- NpP2S7 (space group Fddd): r2SCAN+rVV10 magnetic moment at the Np site 2.97 Bohr magnetons
- cadmium rhodium fluoride Cd2RhF8 (space group C2/m): HSE06 hybrid DFT calculated energy band gap 2.27 eV
- Ba8Y4CuW3O24 (space group I4/mmm): r2SCAN+U mean atomic volume 15.0 A^3/atom
- MoPt2Si2Ge (space group Pmc21), (110) surface, film thickness 9.8 Å: r2SCAN meta-GGA workfunction 4.81 eV
- PuZn2 intermetallic (space group Fd-3m): r2SCAN meta-GGA E_form -0.28 eV atom⁻¹
- nickel rhodium silicide Ni3Rh4Si (space group I4/mmm): r2SCAN meta-GGA magnetization 0.26 T, spin polarization at EF -9 %
- LaRhPdSnSb (space group P4/nmm): r2SCAN meta-GGA plasma energy 4.26 eV, rms electron group velocity at EF 5.67 ×10⁵ m/s, ρ0 × λ 16.2 ×10⁻¹⁶ Ω m², plasma frequency along the direction where it is lowest 4.09 eV, Drude plasma energy (maximum over directions) 4.35 eV, figure of merit ρλ along the optimal transport axis 15.2 ×10⁻¹⁶ Ω m²
- rubidium potassium neptunium sulfide RbK2Np3S8 (space group Cm): HSE06 hybrid DFT calculated Eg^dir 1.44 eV
- Hf3Ti2S5Se5 (space group Cm), (010) biaxial strain, ε∥ = -3%, ε⊥ = 0: HSE06+D3(BJ) calculated energy band gap 0.44 eV
- strontium zirconium tin oxide Sr2ZrSnO6 (space group P4/mmm): WC mean atomic volume 13.9 A^3/atom
- beryllium zinc telluride BeZn2Te3 (space group Imm2), (100) surface, film thickness 4.2 Å: HSE06 hybrid DFT surface ionization potential (IP) 5.98 eV
- tantalum vanadium carbide TaVC (space group P3m1): r2SCAN meta-GGA (remark: the crystal is unstable) energy liberated by reaction with solid Al 0.99 eV per Al atom